Mn2GeAs3 in Cc, monoclinic by r2SCAN meta-GGA -> conventional cell volume (24 atoms) 569.8 Å³
copper nickel oxide Cu5NiO8 in R-3m, rhombohedral by DFT (PBE) -> volume of the unit cell (hexagonal axes) 430.7 Å³, number of formula units Z 3
K-Pb-Bi compound KPbBi in P63mc, hexagonal by SevenNet-l3i5 (machine-learned potential) -> volume of the conventional unit cell (6 atoms) 266.1 Å³
beryllium iron silicide BeFeSi in I4mm, tetragonal by HSE06 hybrid DFT -> unit cell volume (6 atoms) 56.47 Å³, volume per atom 9.411 Å³
Zr2HfGeO8 in Cm, monoclinic by r2SCAN meta-GGA -> unit cell volume 330.6 Å³, number of formula units Z 2
Li2VHO2 in P-3m1, trigonal by r2SCAN meta-GGA -> unit-cell volume (6 atoms) 51.78 Å³, volume per atom 8.630 Å³
copper gold oxide CuAuO2 in P63/mmc, hexagonal by r2SCAN meta-GGA -> conventional cell volume 93.68 Å³, number of formula units Z 2
WMoP2I2 in Pmc21, orthorhombic by rev-vdW-DF2 -> unit-cell volume 265.7 Å³, number of formula units Z 2